Formula & Symmetry & Functional & Result \\
\hline
Pt7ScCa2P3 & I-4m2 & r2SCAN & energy above hull (E_hull) 0.0 meV per atom; E_coh per atom 5.62 eV/atom; DOS at E_F 0.29 per eV per atom; Sommerfeld parameter γ from the bare DOS at E_F 9.0 mJ/(mol K²); density 11.87 g/cm³; DFT+SOC formation energy -1.121 eV/atom \\
Al5ZnBa5 & P-6m2 & r2SCAN & energy above hull (E_hull) 14 meV per atom; E_coh per atom 2.95 eV/atom; DOS at E_F 0.51 per eV per atom; Sommerfeld parameter γ from the bare DOS at E_F 13.2 mJ/(mol K²); density 4.10 g/cm³ \\